Simulation summary

InYb3C [Pm-3m], -1% uniaxial strain along [111]
functional: CHGNet 0.3.0 (machine-learned potential)
V/N: 25.4 Å3/atom

Rh2GaLi3O6 [C2/m]
functional: DFT-HSE06
computed energy band gap: 3.83 eV